{"compound": "Cs3PbGe2Br9", "space_group": "P-3m1", "method": "r²SCAN+rVV10 shifted to the HSE06 gap", "long-wavelength index of refraction": 2.41, "ion-clamped dielectric constant": 5.79, "refractive index n (λ = 589 nm)": 2.73, "long-wavelength birefringence": 0.004, "Δn at 589 nm": 0.004, "direct absorption onset at α = 1 μm⁻¹ [eV]": 1.31}
{"compound": "RbK(OH)Br", "space_group": "P21/m", "method": "r²SCAN+rVV10 shifted to the HSE06 gap", "long-wavelength index of refraction": 1.58, "ion-clamped dielectric constant": 2.49, "refractive index n (λ = 589 nm)": 1.60, "long-wavelength birefringence": 0.009, "Δn at 589 nm": 0.007, "Abbe no.": 44}
{"compound": "Br₆CdCsTm", "space_group": "P312", "method": "r²SCAN+rVV10 shifted to the HSE06 gap", "long-wavelength index of refraction": 1.75, "ion-clamped dielectric constant": 3.07, "refractive index n (λ = 589 nm)": 1.79, "long-wavelength birefringence": 0.012, "Δn at 589 nm": 0.016, "Abbe no.": 29}
{"compound": "CaCoLa₂O₆", "space_group": "P1̄", "method": "r²SCAN+U shifted to the HSE06 gap", "long-wavelength index of refraction": 2.26, "ion-clamped dielectric constant": 5.13, "refractive index n (λ = 589 nm)": 2.38, "long-wavelength birefringence": 0.054, "Δn at 589 nm": 0.060, "Abbe no.": 13}
{"compound": "BaLaMgO₆Ru", "space_group": "I4̄", "method": "r²SCAN shifted to the HSE06 gap", "long-wavelength index of refraction": 2.30, "ion-clamped dielectric constant": 5.27, "refractive index n (λ = 589 nm)": 2.44, "long-wavelength birefringence": 0.025, "Δn at 589 nm": 0.042, "direct absorption onset at α = 1 μm⁻¹ [eV]": 2.78}
{"compound": "AgCdO2", "space_group": "C2/m", "method": "r²SCAN shifted to the HSE06 gap", "long-wavelength index of refraction": 4.06, "ion-clamped dielectric constant": 16.5, "long-wavelength birefringence": 2.501, "Δn at 589 nm": 1.867, "direct absorption onset at α = 1 μm⁻¹ [eV]": 0.96}
{"compound": "K₂MnO₆Tl₂", "space_group": "C2/m", "method": "r²SCAN shifted to the HSE06 gap", "long-wavelength index of refraction": 2.16, "ion-clamped dielectric constant": 4.67, "refractive index n (λ = 589 nm)": 2.29, "long-wavelength birefringence": 0.309, "Δn at 589 nm": 0.396, "direct absorption onset at α = 1 μm⁻¹ [eV]": 2.99}
{"compound": "C13H18O3", "space_group": "P21", "method": "r²SCAN+rVV10 shifted to the HSE06 gap", "long-wavelength index of refraction": 1.67, "ion-clamped dielectric constant": 2.80, "refractive index n (λ = 589 nm)": 1.70, "long-wavelength birefringence": 0.121, "Δn at 589 nm": 0.135, "Abbe no.": 35}
{"compound": "TbAgSe2", "space_group": "I41md", "method": "r²SCAN shifted to the HSE06 gap", "long-wavelength index of refraction": 2.75, "ion-clamped dielectric constant": 7.56, "refractive index n (λ = 589 nm)": 3.05, "long-wavelength birefringence": 0.114, "Δn at 589 nm": 0.155, "direct absorption onset at α = 1 μm⁻¹ [eV]": 2.57}
{"compound": "C₂₂H₂₇CoO₆Ti", "space_group": "P1", "method": "r²SCAN+rVV10 shifted to the HSE06 gap", "long-wavelength index of refraction": 1.77, "ion-clamped dielectric constant": 3.13, "refractive index n (λ = 589 nm)": 1.82, "long-wavelength birefringence": 0.062, "Δn at 589 nm": 0.075, "Abbe no.": 22}
{"compound": "RbMnF4·H2O", "space_group": "C2/c", "method": "r²SCAN+U shifted to the HSE06 gap", "long-wavelength index of refraction": 1.50, "ion-clamped dielectric constant": 2.24, "refractive index n (λ = 589 nm)": 1.51, "long-wavelength birefringence": 0.070, "Δn at 589 nm": 0.075, "Abbe no.": 55}
{"compound": "spinel CdFe₂O₄", "space_group": "Fd3̄m", "method": "r²SCAN+U shifted to the HSE06 gap", "long-wavelength index of refraction": 2.17, "ion-clamped dielectric constant": 4.72, "refractive index n (λ = 589 nm)": 2.28, "Abbe no.": 14, "direct absorption onset at α = 1 μm⁻¹ [eV]": 3.47, "theoretical blueshift of the absorption onset from the bandgap [eV]": 0.08, "experimental value": "refractive index = 2.39 (at 589 nm)"}
{"compound": "BiAlSe", "space_group": "P21/m", "method": "r²SCAN+rVV10 shifted to the HSE06 gap", "long-wavelength index of refraction": 3.09, "ion-clamped dielectric constant": 9.55, "refractive index n (λ = 589 nm)": 3.58, "long-wavelength birefringence": 0.434, "Δn at 589 nm": 0.380, "direct absorption onset at α = 1 μm⁻¹ [eV]": 1.15}
{"compound": "Br₆LiRb₂Sb", "space_group": "Fm3̄m", "method": "r²SCAN+rVV10 shifted to the HSE06 gap", "long-wavelength index of refraction": 2.03, "ion-clamped dielectric constant": 4.12, "refractive index n (λ = 589 nm)": 2.15, "Abbe no.": 11, "direct absorption onset at α = 1 μm⁻¹ [eV]": 3.49, "theoretical blueshift of the absorption onset from the bandgap [eV]": 0.52}
{"compound": "Rb2LiNpCl6", "space_group": "Fm-3m", "method": "r²SCAN+rVV10 shifted to the HSE06 gap", "long-wavelength index of refraction": 1.67, "ion-clamped dielectric constant": 2.79, "refractive index n (λ = 589 nm)": 1.69, "Abbe no.": 42, "direct absorption onset at α = 1 μm⁻¹ [eV]": 4.70, "theoretical blueshift of the absorption onset from the bandgap [eV]": 1.00}
{"compound": "PaPdSe₃Tl", "space_group": "Cmcm", "method": "r²SCAN+rVV10 shifted to the HSE06 gap", "long-wavelength index of refraction": 3.23, "ion-clamped dielectric constant": 10.4, "refractive index n (λ = 589 nm)": 4.09, "long-wavelength birefringence": 0.416, "Δn at 589 nm": 1.337, "direct absorption onset at α = 1 μm⁻¹ [eV]": 1.67}
{"compound": "C₄H₅BK₂O₇", "space_group": "P2₁2₁2₁", "method": "r²SCAN+rVV10 shifted to the HSE06 gap", "long-wavelength index of refraction": 1.59, "ion-clamped dielectric constant": 2.52, "refractive index n (λ = 589 nm)": 1.61, "long-wavelength birefringence": 0.130, "Δn at 589 nm": 0.148, "Abbe no.": 40}
{"compound": "S₄Sc₂Sr", "space_group": "Cmcm", "method": "r²SCAN shifted to the HSE06 gap", "long-wavelength index of refraction": 2.51, "ion-clamped dielectric constant": 6.32, "refractive index n (λ = 589 nm)": 2.72, "long-wavelength birefringence": 0.049, "Δn at 589 nm": 0.058, "direct absorption onset at α = 1 μm⁻¹ [eV]": 2.46}
{"compound": "GeAsP", "space_group": "P1", "method": "r²SCAN+rVV10 shifted to the HSE06 gap", "long-wavelength index of refraction": 3.85, "ion-clamped dielectric constant": 14.8, "refractive index n (λ = 589 nm)": 4.60, "long-wavelength birefringence": 0.341, "Δn at 589 nm": 0.602, "direct absorption onset at α = 1 μm⁻¹ [eV]": 1.16}
{"compound": "huntite-type B₄Fe₃O₁₂Tb", "method": "r²SCAN+U shifted to the HSE06 gap", "long-wavelength index of refraction": 1.92, "ion-clamped dielectric constant": 3.69, "refractive index n (λ = 589 nm)": 1.97, "long-wavelength birefringence": 0.077, "Δn at 589 nm": 0.085, "Abbe no.": 23}
{"compound": "Na₄Se₅U", "space_group": "I4/m", "method": "r²SCAN+rVV10 shifted to the HSE06 gap", "long-wavelength index of refraction": 2.62, "ion-clamped dielectric constant": 6.88, "refractive index n (λ = 589 nm)": 2.79, "long-wavelength birefringence": 0.069, "Δn at 589 nm": 0.739, "direct absorption onset at α = 1 μm⁻¹ [eV]": 1.69}
{"compound": "HfNa₃O₈Sc₃", "space_group": "R3̄m", "method": "r²SCAN shifted to the HSE06 gap", "long-wavelength index of refraction": 1.83, "ion-clamped dielectric constant": 3.36, "refractive index n (λ = 589 nm)": 1.86, "long-wavelength birefringence": 0.132, "Δn at 589 nm": 0.141, "Abbe no.": 42}
{"compound": "LiLaNpO5", "space_group": "C2/c", "method": "r²SCAN shifted to the HSE06 gap", "long-wavelength index of refraction": 1.99, "ion-clamped dielectric constant": 3.96, "refractive index n (λ = 589 nm)": 2.04, "long-wavelength birefringence": 0.170, "Δn at 589 nm": 0.174, "Abbe no.": 31}
{"compound": "Bi₄N₃PSr₁₂", "space_group": "Im3̄m", "method": "r²SCAN shifted to the HSE06 gap + spin-orbit coupling", "long-wavelength index of refraction": 3.25, "ion-clamped dielectric constant": 10.5, "refractive index n (λ = 589 nm)": 3.30, "direct absorption onset at α = 1 μm⁻¹ [eV]": 0.55, "theoretical blueshift of the absorption onset from the bandgap [eV]": 0.01, "direct absorption onset at α = 10 μm⁻¹ [eV]": 1.63}
{"compound": "cubic Cl₆K₂Sn", "method": "r²SCAN+rVV10 shifted to the HSE06 gap", "long-wavelength index of refraction": 1.74, "ion-clamped dielectric constant": 3.01, "refractive index n (λ = 589 nm)": 1.77, "Abbe no.": 35, "direct absorption onset at α = 1 μm⁻¹ [eV]": 4.27, "theoretical blueshift of the absorption onset from the bandgap [eV]": 0.55, "experimental value": "refractive index = 1.657 (single crystal, at 589 nm, 298 K)"}
{"compound": "CeClO₄Sb", "space_group": "C2/m", "method": "r²SCAN shifted to the HSE06 gap", "long-wavelength index of refraction": 2.03, "ion-clamped dielectric constant": 4.12, "refractive index n (λ = 589 nm)": 2.15, "long-wavelength birefringence": 0.099, "Δn at 589 nm": 0.153, "Abbe no.": 8.7}
{"compound": "Ca₅P₂Sb", "space_group": "I4/mcm", "method": "r²SCAN+rVV10 shifted to the HSE06 gap", "long-wavelength index of refraction": 3.10, "ion-clamped dielectric constant": 9.59, "refractive index n (λ = 589 nm)": 3.26}
{"compound": "Br₅Cl₂Mn₂Rb₃", "space_group": "I4/mmm", "method": "r²SCAN+U+rVV10 shifted to the HSE06 gap", "long-wavelength index of refraction": 1.77, "ion-clamped dielectric constant": 3.12, "refractive index n (λ = 589 nm)": 1.80, "long-wavelength birefringence": 0.018, "Δn at 589 nm": 0.021, "Abbe no.": 30}
{"compound": "Bi₂CsRbYb₂", "space_group": "P4mm", "method": "r²SCAN+rVV10 shifted to the HSE06 gap", "long-wavelength index of refraction": 2.65, "ion-clamped dielectric constant": 7.02, "refractive index n (λ = 589 nm)": 2.74, "long-wavelength birefringence": 0.095, "Δn at 589 nm": 0.061, "direct absorption onset at α = 1 μm⁻¹ [eV]": 1.44}
{"compound": "Cl₂ILu", "space_group": "C2/m", "method": "r²SCAN+rVV10 shifted to the HSE06 gap", "long-wavelength index of refraction": 1.89, "ion-clamped dielectric constant": 3.57, "refractive index n (λ = 589 nm)": 1.94, "long-wavelength birefringence": 0.092, "Δn at 589 nm": 0.108, "Abbe no.": 28}
{"compound": "Bi₃MnO₆", "space_group": "Cmc2₁", "method": "r²SCAN+U shifted to the HSE06 gap", "long-wavelength index of refraction": 2.46, "ion-clamped dielectric constant": 6.06, "refractive index n (λ = 589 nm)": 2.74, "long-wavelength birefringence": 0.129, "Δn at 589 nm": 0.200, "direct absorption onset at α = 1 μm⁻¹ [eV]": 2.21}
{"compound": "HPdRb", "space_group": "Cmcm", "method": "r²SCAN shifted to the HSE06 gap", "long-wavelength index of refraction": 2.24, "ion-clamped dielectric constant": 5.02, "refractive index n (λ = 589 nm)": 2.69, "long-wavelength birefringence": 0.425, "Δn at 589 nm": 1.060, "direct absorption onset at α = 1 μm⁻¹ [eV]": 1.86}